First-principles data

With r²SCAN, we obtain for Cs4GeO4 (P-42_1c) a conventional cell volume (18 atoms) of 458.6 Å³. With r²SCAN, we obtain for Pt4Pd4Hf (I4/mmm) a conventional cell volume (18 atoms) of 279.2 Å³. With r²SCAN+rVV10, we obtain for Ca(OH)2·H2O (Pmc2_1) a conventional cell volume (Z = 2) of 130.4 Å³. Calculations on LaCd2SnGe (I4mm) with r²SCAN yield a conventional cell volume (Z = 2) of 250.9 Å³.